At the DFT-r2SCAN level, Ti5Zn in Cmmm, #65 shows a magnetic moment of 0.0 Bohr magnetons per atom.